Computed values

Within DFT-r2SCAN, delta′-Ti₂N (space group I4₁/amd) is found to have a magnetic moment per formula unit of 0.00 μB.
Within DFT-r2SCAN, Cu2W4O13 (space group P1) is found to have a magnetic moment per formula unit of 0.00 μB.
NiFe₂I₈ (space group C2/m) was studied in r²SCAN+U+rVV10, where its magnetic moment per formula unit equals 0.00 μB.
B₆P (space group R3̄m) was studied in DFT-HSE06, where its magnetic moment per formula unit equals 0.00 μB.
HfTiMoCo (space group P4mm) was studied in DFT-r2SCAN, where its magnetic moment per formula unit equals 0.00 μB.
Within HSEsol, Cs₄Sb₂I₃Cl₉ (space group P4mm) is found to have a magnetic moment per formula unit of 0.00 μB.
beta-MnB was studied in optB88-vdW, where its magnetic moment per formula unit equals 1.83 μB.
AcMnO₃ (space group Imma) was studied in DFT-r2SCAN, where its magnetic moment per formula unit equals 4.0 μB.
Within HISS, FePt₂Ni (space group C2/m) (remark: doubtful: it relaxed to a cell whose proportions differ from the given one's by over 8%; another spin order may be lower) is found to have a magnetic moment per formula unit of 5.45 μB.
Within DFT-r2SCAN, NH₄Lu₂Be₂F₁₁ (space group P6₃) is found to have a magnetic moment per formula unit of 0.00 μB.
BaYb₃O₄ (space group R3̄m) was studied in DFT-r2SCAN (remark: the magnetic order is undecided), where its magnetic moment per formula unit equals 0.00 μB.
Ba₇Cd₂Te₈ (space group R3̄m) was studied in r²SCAN+rVV10, where its magnetic moment per formula unit equals 0.00 μB.